Calculated properties

## ZrSeS [P3m1]
PBEsol results
volume of the unit cell: 70.71 Å³
number of atoms in the cell: 3
volume per atom: 23.57 Å³

## MoO2 [R3m]
MACE-MPA-0+D3(BJ) (machine-learned potential) results
unit cell volume (hexagonal axes, Z = 3): 114.6 Å³

## Pd3Zn2Al [P4/mmm]
r2SCAN results
unit cell volume (Z = 1): 84.18 Å³
volume per atom: 14.03 Å³

## CdHg5Se2Te4 [Cm]
HSE06 results
unit cell volume (24 atoms): 799.0 Å³

## CdIn2Te4 [I-42m]
r2SCAN+rVV10 results
unit cell volume: 491.7 Å³
number of atoms in the cell: 14
volume per atom: 35.12 Å³

## Ti8O13 [R-3]
HSE06 results
unit-cell volume (hexagonal axes, 63 atoms): 749.1 Å³

## blythite (Mn5Si3O12)
r2SCANh results
unit-cell volume: 1640 Å³
number of formula units Z: 8

## VWN [Imma]
r2SCAN+SOC results
conventional cell volume (12 atoms): 134.8 Å³